Simulation summary

[r2SCAN] Ga0.5Mn0.5Ni in Pm-3m, random solid solution (remark: The cell didn't keep the structure that is given, since it was strained by 7%, so its values are those of a distorted form): mean bond length dav(Mn–Ni) = 2.53 Å, mean bond length dav(Ga–Ni) = 2.50 Å
[r²SCAN+rVV10] MoTe1.867O0.133 in P63/mmc, random alloy (remark: The cell didn't keep the structure that is given, since its atoms moved up to 0.9 Å from their sites, so its values are those of a distorted form): mean bond length dav(Mo–Te) = 2.72 Å, mean bond length dav(Mo–O) = 2.07 Å
[r²SCAN+rVV10] Hg0.633Ge0.367Te in F-43m, random alloy (remark: The cell didn't keep the structure that is given, since its atoms moved up to 1.7 Å from their sites and it was strained by 25%, so its values are those of a distorted form): mean bond length dav(Hg–Te) = 3.01 Å, mean bond length dav(Ge–Te) = 2.94 Å
[r2SCAN] P0.25Cu1.75O in Pn-3m, random solid solution (remark: The cell didn't keep the structure that is given, since its atoms moved up to 1.4 Å from their sites, so its values are those of a distorted form): mean bond length dav(Cu–O) = 1.91 Å, mean bond length dav(P–O) = 2.03 Å
[r²SCAN+rVV10] ZrS1.256O0.744 in P-3m1, random alloy (remark: The cell didn't keep the structure that is given, since its atoms lie 0.35 Å (rms) from their sites, so its values are those of a distorted form): mean bond length dav(Zr–S) = 2.57 Å, mean bond length dav(Zr–O) = 2.11 Å